First-principles data

Cmcm CaPtO3(010) on P4mm BaTiO3(210) by r²SCAN+rVV10 with HSE06 band edges → valence band lineup (CaPtO3 measured from BaTiO3) 0.83 eV, conduction band lineup (CaPtO3 measured from BaTiO3) 0.66 eV
Rh2VSn(112) surface [I4/mmm, no. 139] by r2SCAN (remark: on (112), O next to V, H to Rh and V) → DFT-r2SCAN reaction barrier for H2O dissociation from the adsorbed molecular precursor 0.60 eV, final-state energy for H2O dissociation onto adjacent sites (r2SCAN) -1.51 eV, energy of the H2O dissociation transition state with the r2SCAN functional -0.208 eV
Li8InGa7Te16 [P-4, no. 81] by r²SCAN+rVV10 → mean atomic volume 29.9 Å^3/atom
CsGaS2 [C2, no. 5] by HSE06+BSE → binding energy of the first direct exciton 1.221 eV, BSE refractive index at 589 nm 2.053